Computed values

We ran DFT (r2SCAN) on BeAl2GeN4 in Pc and found that its unit cell volume is 157.6 Å³ and its number of atoms in the cell is 16. When Ba2NbMoO6 in P42/mmc is calculated with r2SCAN+U, the unit cell volume (40 atoms) is 557.6 Å³ and the volume per atom is 13.94 Å³. When Sc4Pd3Zn in P4/mmm is calculated with optB88-vdW, the unit cell volume (8 atoms) is 143.8 Å³. We ran hybrid DFT (HSE06) on CsRb3As4H4 in P1 and found that its unit cell volume is 334.7 Å³, its number of formula units Z is 1 and its volume per atom is 27.89 Å³. When Sr2Rh2Cu15 in R-3m is calculated with DFT (r2SCAN), the unit cell volume (hexagonal axes) is 809.4 Å³ and the number of formula units Z is 3. We ran DFT (r2SCAN) on Pt2InBi in P-6m2 and found that its unit cell volume (4 atoms) is 86.20 Å³. When Ti2ZrNbGe2Si6 in C222 is calculated with r2SCAN+D3(BJ)-ATM, the unit cell volume is 361.0 Å³ and the number of atoms in the cell is 24. When Hg7Cu in Cmmm is calculated with DFT (PBEsol), the unit cell volume is 340.4 Å³ and the number of formula units Z is 2. We ran DFT (r2SCAN) on LiMgGaAlPbBi in Pm and found that its unit cell volume (78 atoms) is 1886 Å³. We ran RPBE on PbSb2O6-type SrSb2O6 in P-31m and found that its unit cell volume (Z = 1) is 143.9 Å³. We ran PET-OMat-S (machine-learned potential) on CSi3 in R3 and found that its unit cell volume (hexagonal axes) is 534.7 Å³ and its number of formula units Z is 9. We ran r2SCAN+rVV10 on C10H10N2S6 in P-1 and found that its unit cell volume is 676.5 Å³ and its number of atoms in the cell is 56. We ran DFT (PBEsol) on Sr3IrC3P2N in Pm and found that its unit cell volume is 410.5 Å³ and its number of atoms in the cell is 20. When MgLa2IrRh2Ga4 in I212121 is calculated with DFT (r2SCAN), the unit cell volume is 784.5 Å³ and the number of formula units Z is 4. We ran PET-MAD-S 1.6+D3(BJ) (machine-learned potential) on cubic BaZrO3 in Pm-3m and found that its unit cell volume is 73.58 Å³ and its number of atoms in the cell is 5. When TaW in P4/mmm is calculated with DFT (r2SCAN), the unit cell volume is 34.25 Å³ and the number of formula units Z is 1. When HoFeAl in Amm2 is calculated with DFT (PBE), the unit cell volume (24 atoms) is 427.9 Å³ and the volume per atom is 17.83 Å³. We ran PET-OMat-S (machine-learned potential) on RbCuInN2 in P-4m2 and found that its unit cell volume is 101.4 Å³ and its number of formula units Z is 1. When RbTlS2 in I4/mcm is calculated with r2SCAN+rVV10, the unit cell volume is 439.5 Å³ and the number of atoms in the cell is 16. When Ga2HfBr6 in P-31m is calculated with r2SCAN+rVV10, the unit cell volume is 293.7 Å³ and the number of atoms in the cell is 9. When MgCd3 in P-6m2 is calculated with DFT (PBE), the unit cell volume is 89.58 Å³ and the number of formula units Z is 1. We ran DFT (PBEsol) on PtNiGe2 in P21/m and found that its unit cell volume is 117.5 Å³ and its number of atoms in the cell is 8. When MnFeO3 in R3c is calculated with DFT (PBEsol) (remark: not the ground state), the unit cell volume (hexagonal axes) is 287.5 Å³ and the number of atoms in the cell is 30. We ran LAK on RuCoPtSi6 in Imm2 and found that its unit cell volume is 257.9 Å³ and its number of atoms in the cell is 18.